We ran r2SCAN on Na3La9O27B8 in P-62m (at a temperature of 600 K) and found that its lattice thermal conductivity (a) is 1.5 W/(m K), its lattice thermal conductivity (b) is 1.5 W/(m K) and its lattice thermal conductivity (c) is 1.3 W/(m K).
We ran r2SCAN+rVV10 on C8H20N6O4S2 in P-1 and found that its mean Bader charge (C) is 0.70 e, its mean Bader charge (H) is 0.34 e, its mean Bader charge (O) is -1.27 e, its mean Bader charge (N) is -1.26 e and its mean Bader charge (S) is 0.13 e.
We ran r2SCAN on Ga2Cu2Ni3 in C2/m and found that its nearest neighbours (Ni–Ga) is 2.41 Å, its nearest neighbours (Ni–Ni) is 2.48 Å and its nearest neighbours (Cu–Cu) is 2.52 Å.
We ran r2SCAN on La2IrPtZn4 in Amm2 and found that its calculated band gap with spin-orbit coupling is 0.00 eV.
When a substitutionally disordered alloy of Sc0.125Gd0.875AlO3 in Pnma is calculated with HSE06, the calculated band gap is 6.41 eV.
When Ge3Sb4 in R-3m is calculated with r2SCAN+rVV10, the energy of formation is 0.19 eV per atom.
We ran r2SCAN on the MoZnN2 (0001) surface in P6_3mc (top layer N, then Mo and, on the other side, top layer Zn, then N) and found that its mean surface energy is 2.19 J/m² and its mean tensile surface stress averaged over directions is 0.1 N/m.
When electrons in CaSi2O5 in P-1 is calculated with r2SCAN with spin–orbit coupling, the highest power factor over relaxation time (300 K) is 2.8 ×10¹⁰ W/(m K² s), the highest power factor over relaxation time (600 K) is 7.8 ×10¹⁰ W/(m K² s) and the highest power factor over relaxation time (900 K) is 14 ×10¹⁰ W/(m K² s).
We ran r2SCAN on Ga9ZnSc2 in P4/mmm and found that its interband ε2 (0.5 eV) is 139, its interband ε2 (0.75 eV) is 90, its interband ε2 (1 eV) is 80, its interband ε2 (1.25 eV) is 63, its interband ε2 (1.5 eV) is 59 and its interband ε2 (2 eV) is 34.
When Ga2Te5 in P4/nnc (temperature: 300) is calculated with r2SCAN+rVV10, the lattice thermal conductivity in its best direction at 300 K by the Boltzmann equation in r2SCAN is 1.88 W/(m K), the mean lattice thermal conductivity with one isotope of each element at 300 K by the Boltzmann equation in r2SCAN is 1.38 W/(m K), the share of the heat-carrying phonons' scattering that is by four-phonon collisions at 300 K by the Boltzmann equation in r2SCAN is 9.7 %, the free path beyond which half of the heat is carried at 300 K by the Boltzmann equation in r2SCAN is 47.8 nm, the lattice thermal conductivity along a at 300 K by the Boltzmann equation in r2SCAN is 1.10 W/(m K) and the lattice thermal conductivity along b at 300 K by the Boltzmann equation in r2SCAN is 1.10 W/(m K).
We ran r2SCAN on AgInW2O8 in P2/c (at 300 K) and found that its frequency below which heat is carried in 100 nm grains (50%) is 63 cm-1 and its frequency below which heat is carried in 100 nm grains (90%) is 310 cm-1.
We ran r2SCAN with spin–orbit coupling on holes in ZnAl2SeS3 in P1 and found that its Seebeck coefficient at 300 K (doping 1e+18 per cm³) is 625 μV/K, its Seebeck coefficient at 300 K (doping 1e+19 per cm³) is 428 μV/K, its Seebeck coefficient at 300 K (doping 1e+20 per cm³) is 244 μV/K and its Seebeck coefficient at 300 K (doping 1e+21 per cm³) is 110 μV/K.